DFT results

compound & case & method & maximum distance from O to its first-shell neighbors [angstrom] & out-of-plane strain normal to (010) [%] \\
\hline
monoclinic Ga2O3 & +1.5% biaxial strain in the (010) plane & DFT (r2SCAN) & 2.081 & -0.835 \\